Simulation summary

LDA gives Cs₂ScInTe₄ (C2) a volume of the conventional unit cell of 631.2 Å³ and a number of atoms in the cell of 16. r²SCAN+rVV10 predicts that WNbTe₄ (Cmm2) has a volume of the conventional unit cell (12 atoms) of 321.7 Å³ and a volume per atom of 26.81 Å³. BEEF-vdW predicts that CaZrTeO₆ (P312) has a volume of the conventional unit cell (9 atoms) of 128.8 Å³. r2SCAN predicts that NaAgBr₂ (R3̄m) has a volume of the conventional unit cell (hexagonal axes, Z = 3) of 303.2 Å³.